Calculated properties

cinnabar HgTe (+2.4% shear strain between [11-20] and [0001]) was studied in MACE-MPA-0 (machine-learned potential), where its energy relative to the unstrained cell equals 0.788 meV/atom and its shear stress equals 0.316 GPa. Within PET-OMat-S (machine-learned potential), cubic Ni₂CuSn (Fm3̄m) (+4.5% shear strain between [110] and [001]) is found to have an energy relative to the unstrained cell of 7.240 meV/atom and a shear stress of 3.884 GPa. Within PBEsol, SiC (Imm2) (+2.25% biaxial strain in the (010) plane, other dimensions held) is found to have an energy relative to the unstrained cell of 15.99 meV/atom and a mean in-plane stress, positive in tension of 10.33 GPa. Within MACE-MPA-0+D3(BJ) (machine-learned potential), Zn2GeTe4 (I-42m) (+1.5% uniaxial strain along [100], other dimensions held) is found to have an energy relative to the unstrained cell of 0.847 meV/atom and a uniaxial stress, positive in tension of 0.606 GPa.